Simulation summary

HSE06 run on HfZr2O6 [Cm] finished: calculated lowest direct bandgap = 5.676 eV
r²SCAN with HSE06 band edges run on 1:2 ordered perovskite barium magnesium tantalum oxide finished: Fermi-level limit for hole doping measured upward from the top of the valence band = 1.27 eV, depth of the n-type pinning level below E_C = -0.02 eV
r2SCAN run on La12Ni6Au [Im-3] finished: theoretical density = 7.15 g/cm³, energy above the convex hull of competing phases = 4 meV per atom, E_coh = 4.42 eV atom⁻¹, DOS at the Fermi level = 0.82 per eV per atom
HSE06 run on CuInSe2(110) (I-42d)/AlGaAs2(100) (P-4m2) [zincblende (110)] junction (remark: not checked against measurements) finished: band offset VBM(CuInSe2) − VBM(AlGaAs2) = -0.09 eV, band offset CBM(CuInSe2) − CBM(AlGaAs2) = -1.12 eV